## RbSmSe2 (R-3m)
r2SCAN+rVV10 results
molar heat capacity at constant volume at 50 K: 47.6 J/(mol K)
molar heat capacity at constant volume at 100 K: 80.0 J/(mol K)
molar heat capacity at constant volume at 200 K: 94.0 J/(mol K)
molar heat capacity at constant volume at 298 K: 97.2 J/(mol K)
molar heat capacity at constant volume at 600 K: 99.2 J/(mol K)
molar heat capacity at constant volume at 1000 K: 99.6 J/(mol K)